Simulation summary

Crystal; Space group; Functional; Energy above the convex hull [meV/atom]; Cohesive energy per atom [eV per atom]; Mass density [g/cm3]; ΔH_f (incl. SOC) [eV per atom]
Cs5NpS6; C2/m; r2SCAN+rVV10; 108; 3.60; 4.25; -1.350